PET-MAD-S 1.6 (machine-learned potential) gives AlNO4 in P3_121 a cell volume V (18 atoms) of 177.7 Å³ and a volume per atom of 9.874 Å³.